First-principles data

Q: What does DFT-PBEsol give for rhombohedral tetraaluminium tricarbide (under 10 GPa)?
A: The lattice constant a is 3.280 Å, the lattice constant c is 24.51 Å, the density is 3.139 g/cm³, the mean distance to the nearest neighbour is 1.932 Å, the shortest distance from Al to its first shell of neighbours is 1.888 Å and the longest distance from Al to its first shell of neighbours is 2.129 Å.
Experiment gives Al4C3 (9R, R-3m) at ambient pressure a = 3.33, c = 24.89 Å (X-ray diffraction). Experiment gives Al4C3 (D71, R-3m) at ambient pressure a density of 2.95 g/cm³.

Q: What does r2SCAN+rVV10 give for tetragonal La2ZnO2Cl4 (P-4m2)?
A: The magnetic moment is 0.0 μB per atom.